- CsKSiF6 in F-43m: DFT-PBE volume 19.4 Å^3/atom